DFT results

phonons at Γ and the response to a field (r2SCAN+U) predicts that CsCu3O2 in P-3m1 (temperature: 600, bands: hse06, carriers: holes, doping: 19) has a DC dielectric constant specified in the AMSET settings of 7.7 and an effective POP energy of 11 meV.
phonons at Γ and the response to a field (r2SCAN) gives monoclinic BiSrKTeO$_{6}$ in P2$_{1}$, #4 (temperature: 300, bands: hse06, carriers: holes, doping: 19) a DC dielectric constant specified in the AMSET settings of 24.4 and an effective POP energy of 49 meV.